First-principles data

Within r2SCANh, Sc3GaO6 (R-3, no. 148) is found to have a conventional cell volume (hexagonal axes) of 677.4 Å³, a number of atoms in the cell of 60 and a volume per atom of 11.29 Å³.